Calculated properties

Al2CuCo [#225] by PBE => lowest q = 0 optical phonon frequency ν_opt (minus sign if imaginary) 156.5 cm^-1